DFT results

r²SCAN with HSE06 band edges predicts that Dy on Zr's site in Hf3ZrO8 (P-1) has a full width at half maximum of the emission band at room temperature for electron capture at charge 0 of 0.62 eV.
r²SCAN predicts that ordered In₀.₁₂₅Al₀.₈₇₅N (Cm, monoclinic) (T/K = 600) has an a-axis lattice thermal conductivity of 33 W/(m K), a b-axis lattice thermal conductivity of 37 W/(m K) and a c-axis lattice thermal conductivity of 35 W/(m K).
r²SCAN predicts that LiBSe₂ (I4̄2d, tetragonal) (-1.5% strain applied along the [001] axis) has a V/N of 17.7 A^3/atom.
r²SCAN predicts that Dy₂O₂S (P3̄m1, trigonal) (T/K = 600) has a cubic force at classical thermal amplitudes (% of harmonic) of 20, a percentage share of four-phonon interactions in the scattering of heat-conducting phonons of 8 and a coherences' conductivity κ_C as a percentage of total lattice thermal conductivity of 2.
r²SCAN predicts that PtPd₂Zr (Cmcm, orthorhombic) has an interband ε_2 averaged over 800–2500 nm of 21.
r²SCAN predicts that spinel Sc₂MnSe₄ (T/K = 600) has a κ_ph of 2.9 W/(m K), an isotopically pure lattice thermal conductivity of 2.9 W/(m K), a κ_L at 100 nm grain size of 1.9 W/(m K), a thermal diffusivity due to phonons of 1.7 mm²/s, a volumetric specific heat at constant volume of 1.66 MJ/(m³ K) and an anharmonic linewidth/frequency (heat-capacity-weighted, %) of 3.0.
r²SCAN gives the Si(110)–WSi₂ interface, with interfacial Bi an interface energy per unit area of 1.90 J/m².
r²SCAN gives YKAs₂O₇ (C2, monoclinic) an E above hull of 34 meV per atom, an atomisation energy per atom of 4.94 eV per atom and a ρ_calc of 3.84 g/cm3.
r²SCAN shifted to the HSE06 gap gives RuMgLi₂O₄ (P2/m, monoclinic) a computed E_onset − E_g of 0.78 eV, a direct absorption onset at α = 10 μm⁻¹ of 3.32 eV, an α_direct at λ = 589 nm of 0.00 per μm and an ideal solar cell efficiency for a 0.5 μm thick absorber with direct absorption only of 8.5 %.
r²SCAN with HSE06 band edges predicts that the InAlAs₂(110)–GdSi interface (remark: this method failed a lab check: a barrier's change between two contacts on one III–V crystal; this method failed a lab check: a barrier's change between two nitrides or other such compounds on Si or Ge; 4f levels left out) has a barrier height Φ_Bn of 0.51 eV and a barrier height Φ_Bp of 0.85 eV.
MN12-SX gives Ga₂Co₂Yb (I4/mmm, tetragonal) ((001) plane strained biaxially by -2%) (remark: 4f levels left out) a computed band gap of 0.00 eV.
r²SCAN gives AlGa₄Pd (I4/mcm, tetragonal) a width of the energy range where the principal components of Re ε differ in sign of 0.00 eV and an interband ε_2 averaged over 800–2500 nm of 56.
r²SCAN with HSE06 band edges gives a Sc_Be center in BeCN₂ (I4̄2d, tetragonal) a free-to-bound emission linewidth at room temperature (hole capture in charge state -1) of 0.87 eV.
r²SCAN gives CaSnB2S6 (R-3) a magnitude of the S quadrupole coupling constant of 18.2 MHz and a highest ν_NQR(S) of 10.1 MHz.
HSE06 with spin–orbit coupling predicts that n-type carriers in B1 AlN has a Seebeck coefficient α for a doping density of 1e+18/cm³ at room temperature of -470 μV/K, a Seebeck coefficient α for a doping density of 1e+19/cm³ at room temperature of -275 μV/K, a Seebeck coefficient α for a doping density of 1e+20/cm³ at room temperature of -109 μV/K and a Seebeck coefficient α for a doping density of 1e+21/cm³ at room temperature of -34 μV/K.
r²SCAN+rVV10 gives C₈H₅F₆NO₄S₂ (Fdd2, orthorhombic) a magnitude of the S quadrupole coupling constant of 10.0 MHz and a highest ν_NQR(S) of 5.25 MHz.